* AgZn3GaS5 [P1]: r2SCAN's bands fitted to HSE06's (with spin-orbit coupling) band gap of the bands used, in HSE06 with spin-orbit coupling 2.90 eV